Calculated properties

Within r2SCAN meta-GGA, the potassium samarium terbium oxide K2SmTbO4 (P2/m) is found to have a nearest neighbours (Tb–O) of 2.32 Å, a nearest neighbours (Sm–O) of 2.36 Å and a nearest neighbours (K–O) of 2.79 Å.
the scandium thallium indium sulfide Sc3Tl2InS6 (C2/m) was studied in r2SCAN meta-GGA, where its lowest optical phonon at the zone centre (negative if imaginary) equals -42.09 cm⁻¹.
Within r2SCAN meta-GGA, the barium rhodium fluoride BaRhF6 (R-3) is found to have a mean Bader basin volume (Ba) of 22.9 Å³, a mean Bader basin volume (Rh) of 10.4 Å³ and a mean Bader basin volume (F) of 13.3 Å³.
the potassium iron molybdenum oxide KFeMo2O8 (P-3m1) was studied in PBEsol+DMFT, where its largest lasting moment of a d shell in the paramagnet equals 4.655 μB and its largest instantaneous moment of a d shell equals 4.690 μB.
A (1 0 3)-oriented surface of Ta-Sn compound Ta2Sn (I4/mmm) was studied in r2SCAN meta-GGA, where its work function equals 4.37 eV.
Within r2SCAN+U, Ta2VO6 (P-31m) is found to have a formation energy of -2.94 eV/atom.
the V-W-Rh compound V2WRh9 (R-3m) was studied in r2SCAN meta-GGA, where its interband ε2 (3 eV) equals 31 and its interband ε2 (5 eV) equals 7.4.
Within HSE06 hybrid DFT, Mg2CdS2Se (R3m) (P = 8 GPa) is found to have a lowest optical phonon at the zone centre (negative if imaginary) of 30.30 cm⁻¹.
ordered Ba0.75Sr0.25 (P4/mmm) was studied in r2SCAN meta-GGA, where its formation energy equals -0.02 eV/atom.
the manganese tin oxide Mn3SnO8 (P63mc) (for T = 300 K) was studied in r2SCAN+U, where its lattice thermal conductivity equals 28 W/(m K), its isotopically pure lattice thermal conductivity equals 29 W/(m K), its lattice thermal conductivity in 100 nm grains equals 11 W/(m K), its lattice thermal diffusivity equals 11 mm²/s, its isochoric heat capacity equals 2.64 MJ/(m³ K) and its heat capacity weighted anharmonic linewidth percent of frequency equals 0.53.
Within r2SCAN meta-GGA, a (10-11)-oriented surface of manganese sulfide Mn2S3 (R-3) (top layer half a plane of S, then half a plane of Mn, half a plane of S and S) is found to have a moment within spheres of topmost atoms (Mn) of 3.47 μB.
Within r2SCAN meta-GGA, the vanadium manganese boride VMn2B4 (Immm) is found to have a log moment slope with log volume of 1.44 and a hydrostatic bulk modulus of 253 GPa.
Within r2SCAN meta-GGA, the Hf-Ti-Ga compound Hf2TiGa (P4/mmm) is found to have a formation energy of -0.27 eV/atom.
Within r2SCAN meta-GGA, ordered Hf0.5Ti0.5SiO4 (I-4m2) is found to have a distance to the next valence band of 0.21 eV.
Within DFT (PBEsol), BiSc3As4O16 (P2) (remark: doubtful: two programs disagree under PBEsol) is found to have a calculated band gap of 3.14 eV.
FrSb(AsO4)2 (P-3) was studied in r2SCAN shifted to the HSE06 gap, where its refractive index at long wavelengths equals 1.70, its electronic permittivity equals 2.89, its refractive index at 589 nm equals 1.72, its birefringence at long wavelengths equals 0.045, its birefringence at 589 nm equals 0.049 and its Abbe number equals 41.